First-principles data

With r²SCAN, we obtain for Sc4Ni13C4 [Cmmm] an average QTAIM atomic volume of Sc of 10.7 Å3, an average QTAIM atomic volume of Ni of 13.0 Å3 and an average QTAIM atomic volume of C of 9.3 Å3.
With r²SCAN, we obtain for monoclinic Ag5Hf [C2/m] a shear modulus of elasticity of 30.3 GPa, a Young's modulus of 83.5 GPa, a Poisson's ratio (μ) of 0.38, a mass per unit volume of 11.1 g/cm^3, a bulk modulus (K) of 110 GPa and a universal anisotropy index A^U of 5.1.
Calculations on monoclinic Au4Ca5 [P21/c] with r²SCAN yield a 46 component of the elastic stiffness tensor in Voigt notation of 0.1 GPa.
Calculations on parageorgbokiite (Cl2Cu5O8Se2) with r2SCAN shifted to the HSE06 gap yield a direct absorption onset at α = 1 μm⁻¹ of 2.98 eV, a theoretical absorption threshold measured from the band-gap energy of 0.01 eV, a direct absorption onset at α = 10 μm⁻¹ of 3.23 eV, a linear absorption coefficient (direct transitions, 589 nm) of 0.00 per μm and an ideal solar cell efficiency η (thickness L = 0.5 μm, direct absorption) of 4.8 %.
With PET-OMat-S (machine-learned potential), we obtain for orthorhombic Hf4TiW [Amm2] an enthalpy of formation of 0.11 eV/atom.
Calculations on Heusler AlCo2Ti with vdW-DF2 yield a V/N of 13.0 Å3/atom.
With PBEsol, we obtain for tetragonal ClCsLi2Se [I4mm] a CBM effective mass of 0.37 m_e.
Calculations on hexagonal AlB2 [P6/mmm] (+2% uniaxial strain along [1-100]) with HSE12 yield a theoretical bandgap energy of 0.00 eV.
With r²SCAN, we obtain for tetragonal MnNb6W [I4/mmm] a DOS at EF of 0.99 per eV per atom.
Calculations on α-B3H8K with r²SCAN yield a bulk modulus of 12 GPa.
With r²SCAN, we obtain for YPt2Ge2 [C2/m] a width of the hyperbolic region of 0.00 eV and a mean imaginary dielectric constant ε₂ due to interband transitions at wavelengths of 800 to 2500 nm of 23.
Calculations on monoclinic N6ScY5 [C2/m] with r2SCAN + SOC (remark: The undoped crystal's own electrons and holes change the coefficient by 10 μV/K or more up to 10¹⁸ per cm³ at 600 K and up to 10¹⁹ at 900 K, and the second set's often at heavier doping and lower temperature too. Those values, of which some even have their sign reversed, hang on the gap, and on giving electrons and holes the same relaxation time. r2SCAN usually makes a gap too narrow. HSE06 gives these bands a gap of 1.05 eV) yield a zero-doping Seebeck coefficient at room temperature in the third most conductive principal direction of -374 uV/K, a zero-doping Seebeck coefficient at 600 K in the third most conductive principal direction of -207 uV/K and a zero-doping Seebeck coefficient at 900 K in the third most conductive principal direction of -144 uV/K.
Calculations on tetragonal AuMoV2 [P4/mmm] with r²SCAN yield a 11 component of the elastic stiffness tensor in Voigt notation of 315 GPa, a 12 component of the elastic stiffness tensor in Voigt notation of 127 GPa, a 13 component of the elastic stiffness tensor in Voigt notation of 134 GPa, a 33 component of the elastic stiffness tensor in Voigt notation of 261 GPa, a 44 component of the elastic stiffness tensor in Voigt notation of 90.3 GPa and a 66 component of the elastic stiffness tensor in Voigt notation of 92.5 GPa.
Calculations on tetragonal BaCoGe2Ru [I-4m2] with r²SCAN yield a DOS at EF of 0.45 per eV per atom.
Calculations on PdCu on an O-terminated diamond(100) substrate with r2SCAN with HSE06 band edges (remark: this method failed its lab check) yield an n-type Schottky barrier of 2.08 eV and a p-type Schottky barrier of 3.21 eV.
With r2SCAN+rVV10 and r2SCAN, we obtain for spinel Lu2MgSe4 a Fröhlich α (electrons) of 1.25, a polaron binding energy for electrons of 36 meV, an electron effective mass including polaronic renormalisation of 0.47 m_e, a hole Fröhlich parameter αh of 1.79, a polaron binding energy Ep (holes) of 52 meV and a polaron mass for holes of 1.3 m_e.
With r²SCAN, we obtain for orthorhombic Ir2MgPtY3Zn2 [Amm2] an absorption cross section per unit volume of a small sphere in water from 400 to 700 nm of 16 μm²/μm³ and an absorption cross section per unit volume of a small sphere in water from 700 to 1350 nm of 4.3 μm²/μm³.
With r²SCAN, we obtain for PuBN2 [R-3c] an enthalpy of formation of -1.42 eV/atom.
Calculations on orthorhombic MnNpO4 [Cmmm] with r2SCAN+U yield a number of electrons in occupied 2p states per O atom of 4.7 and a DOS-weighted average of E − EF over occupied O 2p states of -3.76 eV.
With TASK, we obtain for trigonal F6GaGeTl [P3] (remark: doubtful) a hole effective mass (harmonic mean over directions) of 5.887 m_e.
Calculations on monoclinic F6KLiTi [P21/c] with r²SCAN yield a net spin moment of 0.00 μB per atom.
Calculations on a self-trapped electron polaron in half-Heusler PtSbSc with r²SCAN (remark: no self-trapped carrier was found) yield a stabilisation energy of the self-trapped state of 0.00 eV.
Calculations on Zr5C3As2 [R-3m] with r²SCAN yield a superconducting gap parameter Δ of 0.38 meV, a relative spread of the superconducting gap of 46 %, a London length λL of 61 nm, a ξ of 180 nm, an electronic specific heat coefficient γ including electron-phonon enhancement of 14 mJ/(K² mol of formula units) and a sum of the spin-up and spin-down DOS at the Fermi energy of 0.40 per eV per atom.
With r²SCAN, we obtain for cubic Ge6Os7Sc4 [Im-3m] a relative change in magnetic moment per unit volumetric strain, (dM/M)/(dV/V) of 13.8 and a bulk modulus (K) of 200 GPa.